Simulation summary

1. Si4C3Ge in Cm: DFT (PBEsol) volume of the unit cell (Z = 2) 198.3 Å³, volume per atom 12.40 Å³
2. TiAuIn₂ in P4/mmm: DFT (r2SCAN) volume of the unit cell 76.72 Å³, number of formula units Z 1, volume per atom 19.18 Å³
3. Au₂AgIn₂ in P3m1: PBE+D3(BJ) volume of the unit cell (10 atoms) 202.1 Å³
4. K2MgGeO4 in I-4: BLYP+U volume of the unit cell 267.1 Å³, number of formula units Z 2
5. AgYPo2 in Fd-3m: DFT (r2SCAN) volume of the unit cell (Z = 16) 2018 Å³, volume per atom 31.54 Å³
6. Hf2ZrTiO8 in Pmmm: DFT (PBEsol) volume of the unit cell 143.3 Å³, number of formula units Z 1, volume per atom 11.94 Å³
7. Mg₂Ge₃ in Pnnm: PET-OMat-S (machine-learned potential) volume of the unit cell (10 atoms) 212.5 Å³, volume per atom 21.25 Å³
8. TiWIrAl in F-43m: DFT (r2SCAN) volume of the unit cell (16 atoms) 235.8 Å³, volume per atom 14.74 Å³
9. IrCoCu4Al6 in P2/m: DFT-LDA volume of the unit cell (12 atoms) 157.9 Å³, volume per atom 13.15 Å³
10. BaZnSb₂ in I4/mmm: r²SCAN+rVV10 volume of the unit cell (16 atoms) 475.5 Å³
11. SnB₂TiSe₆ in R3̄: WC volume of the unit cell (hexagonal axes, Z = 3) 679.9 Å³
12. 1T-palladium disulfide: rev-vdW-DF2 volume of the unit cell (3 atoms) 51.39 Å³, volume per atom 17.13 Å³
13. MgPd₅P₂ in Immm: DFT (r2SCAN) volume of the unit cell 252.3 Å³, number of atoms in the cell 16
14. TbFeAl in Amm2: DFT (PBE) volume of the unit cell (Z = 8) 436.3 Å³, volume per atom 18.18 Å³
15. BeB2S4 in I-4: hybrid DFT (HSE06) volume of the unit cell 196.0 Å³, number of atoms in the cell 14
16. GePS in Pnma: DFT (r2SCAN) volume of the unit cell 659.0 Å³, number of atoms in the cell 24, volume per atom 27.46 Å³
17. Ba2SnWO6 in R3: r²SCANh volume of the unit cell (hexagonal axes, Z = 3) 507.6 Å³
18. fluorite-type CoSi2 in Fm-3m: vdW-DF2 volume of the unit cell (Z = 4) 163.9 Å³
19. alpha-bismuth: DFT (r2SCAN) volume of the unit cell (hexagonal axes) 220.2 Å³, number of atoms in the cell 6
20. LiGaTiSiO₆ in Cm: DFT (PBEsol) volume of the unit cell 186.0 Å³, number of atoms in the cell 20
21. Ga₃NPAs in P3m1: DFT (r2SCAN) volume of the unit cell 108.0 Å³, number of formula units Z 1
22. alumina (Al₂O₃) in R3m: DFT (r2SCAN) volume of the unit cell (hexagonal axes) 135.4 Å³, number of atoms in the cell 15
23. SrZrO3 in Imma: vdW-DF-cx volume of the unit cell (20 atoms) 278.3 Å³, volume per atom 13.91 Å³
24. Ge₂TeSSe₂ in P2₁: rev-vdW-DF2 volume of the unit cell 337.6 Å³, number of formula units Z 2